{"compound": "TcSbO2F8", "space_group": "P21/c", "system": "(010) surface, ending in O (out of SbOF2) over F, Tc, half a plane of O2F2, 2 F, 2 F, SbF2 (out of SbOF2) and SbOF2", "method": "r2SCAN+rVV10", "displacement of surface oxygen atoms away from the middle of the slab [Å]": -0.54}